Computed values

monoclinic YAuSn2S4 (P2/m)
functional: SevenNet-l3i5 (machine-learned potential)
wavenumber of the lowest-lying optical phonon at the Brillouin zone centre (negative if imaginary): -90.85 cm⁻¹

LaYbSe3 (Cmcm)
functional: r2SCAN+rVV10
electric field gradient Vzz at La: -7.01 ×10²¹ V/m²
EFG asymmetry parameter η at the La site: 0.42
magnitude of e²qQ/h at the La site: 34.9 MHz
highest ν_NQR(La): 7.34 MHz

tetragonal YTi2Pd9 (P4/mmm)
functional: r²SCAN
electric field gradient Vzz at Y: 0.62 ×10²¹ V/m²
EFG asymmetry parameter η at the Y site: 0.00
electric field gradient Vzz at Ti: -0.43 ×10²¹ V/m²
EFG asymmetry parameter η at the Ti site: 0.00
magnitude of e²qQ/h at the Ti site: 2.54 MHz
highest ν_NQR(Ti): 0.545 MHz

Ba2MgPt4In3 (P-4m2)
functional: r²SCAN
ρλ product along the least favorable axis: 27.7 ×10⁻¹⁶ Ω m²

monoclinic C5H5CoN2S2 (P21/c)
functional: r2SCAN+rVV10
hole mass along an axis tilted 3° from [101]: 2.9 m_0
hole mass along an axis tilted 10° from [10−1]: 20 m_0
hole effective mass along b: 23 m_0

cubic Rb2CuAsCl6 (Fm-3m)
functional: r²SCAN
non-SOC r2SCAN band gap: 0.64 eV

diamond cubic Si (Fd-3m), As_Si–Pt_Si center
functional: r²SCAN
lowest total energy found for defects 3.85 Å apart minus that of the nearest pair in the -1 charge state: 0.27 eV
lowest total energy found for defects 4.52 Å apart minus that of the nearest pair in the -1 charge state: 0.41 eV
lowest total energy found for defects 5.45 Å apart minus that of the nearest pair in the -1 charge state: 0.49 eV

monoclinic ordered ZnTe0.5Se0.5 (Cm), (30-1) face, ZnTeSe (out of Zn3Te2Se2) termination above Zn, from the bulk band edges
functional: HSE
VBM depth below vacuum: 5.81 eV

monoclinic SnGeS3 (P21/c), point defect Ge_i, in the growth regime where the defect forms most readily
functional: r2SCAN+rVV10 with HSE06 band edges
remark: further charges may be stable
formation energy at the VBM for charge state +2: -0.72 eV
formation energy at the VBM for charge state +1: 0.75 eV
formation energy at the VBM for charge state 0: 1.70 eV

tetragonal WPdSi2 (P4/mmm)
functional: rSCAN
mean density of states in a window of roughly ±0.2 eV centred on EF: 0.513 states/eV per atom
average band velocity magnitude at EF: 4.141 10⁵ m/s

tetragonal Hf3TcRu2 (P4/mmm)
functional: r²SCAN
unscreened Drude ħω_p: 5.30 eV
smallest principal value of unscreened ħω_p: 4.96 eV
energy of the lowest plasmon mode: 12.93 eV
absorptance averaged over the solar spectrum in the opaque limit: 47 %
T_vis of a 10 nm film: 21 %
width of the photon-energy range with hyperbolic dispersion: 0.00 eV

CsEu(CO3)2 (C2/c)
functional: r²SCAN
convex hull distance ΔE_hull: 0.0 meV/atom
E_coh: 5.65 eV per atom
crystallographic density Dx: 4.49 g/cm3

half-Heusler ErPdSb
functional: AM05
bulk modulus B: 103 GPa

LaYO3 (Imma)
functional: DD-r2SCANH
computed direct band gap: 6.080 eV

monoclinic BaP2 (P21/c)
functional: r2SCAN+rVV10
shear elastic modulus: 24.0 GPa
elastic modulus (E): 60.4 GPa
Poisson's ratio ν: 0.26
crystallographic density Dx: 4.14 g/cm3
bulk modulus B: 41.3 GPa
universal anisotropy: 0.36

cubic potassium magnesium fluoride (110)/tetragonal tin dioxide (100)
functional: r2SCAN+rVV10
ideal work of separation: 1.51 J/m²
minimum distance across the interface d_min: 2.07 angstrom
interface dipole potential step ΔV: -1.14 eV